First-principles data

| crystal | symmetry | functional | result |
|---|---|---|---|
| Sn2GeSi9 | P3m1 | LAK | cell volume 276.8 Å³; number of formula units Z 1 |
| PbRbSbO4 | P2_1/m | r2SCAN meta-GGA | cell volume V 303.4 Å³; number of formula units Z 2 |
| cubic ZrBaO3 | Pm-3m | DFT (PBEsol) | unit cell volume 73.07 Å³; number of atoms in the cell 5 |
| Ga5InSb6 | P3m1 | HSE06 hybrid DFT | cell volume (Z = 1) 359.2 Å³ |
| DyB2O4Cl | P-1 | r²SCAN+rVV10 | unit cell volume 195.8 Å³; number of formula units Z 2; volume per atom 12.24 Å³ |
| Ta3MoC4 | Pm-3m | DFT-LDA | volume of the conventional unit cell (8 atoms) 85.11 Å³; volume per atom 10.64 Å³ |
| Bi2HgBa2 | Ibam | PBE+D3 | unit cell volume 816.4 Å³; number of atoms in the cell 20; volume per atom 40.82 Å³ |
| AsSBr | P63mc | r²SCAN+D3(BJ) | cell volume V 144.3 Å³; number of formula units Z 2 |
| KGaGe | P63/mmc | r2SCAN meta-GGA | unit cell volume (Z = 2) 167.2 Å³; volume per atom 27.87 Å³ |
| AuMn2Ge | P4/mmm | HSE06 hybrid DFT | cell volume 67.79 Å³; number of atoms in the cell 4 |
| InGa2Ni6 | C2/m | PET-OMat-S (machine-learned potential) | volume of the conventional unit cell 227.2 Å³; number of formula units Z 2 |
| VTe2 | P-6m2 | rVV10 | conventional cell volume (9 atoms) 246.3 Å³ |
| InSr2NaI2Br4 | P1 | DFT (PBEsol) | cell volume 379.9 Å³; number of formula units Z 1 |
| CrCeRb2O4 | P-3m1 | r²SCAN+U | cell volume V (Z = 1) 128.3 Å³ |
| PbGeSi6 | R3m | r2SCAN meta-GGA | cell volume (hexagonal axes) 538.5 Å³; number of formula units Z 3 |
| AuRb3I2 | I4/mmm | MS1 | unit cell volume (Z = 2) 607.1 Å³ |
| LaP2 | Fm-3m | HSEsol | unit cell volume 304.4 Å³; number of formula units Z 4 |
| AlGa5N2P4 | P3m1 | HISS | cell volume V 202.9 Å³; number of formula units Z 1 |
| Bi2AgPt | P-3m1 | r²SCAN+rVV10 | unit-cell volume (4 atoms) 96.44 Å³ |
| La3Pt3Bi4 | I-43d | DFT (PBEsol) | unit cell volume 1032 Å³; number of atoms in the cell 40 |
| AlIn3P2As2 | P3m1 | DFT (PBEsol) | unit cell volume 203.0 Å³; number of formula units Z 1 |
| LuYOsMg | F-43m | DFT (PBEsol) | unit cell volume (Z = 4) 330.4 Å³; volume per atom 20.65 Å³ |
| HfP2O6F2 | P-3m1 | SevenNet-0+D3(BJ) (machine-learned potential) | conventional cell volume 147.1 Å³; number of atoms in the cell 11 |
| CuMgSiO4 | Imma | r2SCAN meta-GGA | cell volume (Z = 4) 269.0 Å³; volume per atom 9.607 Å³ |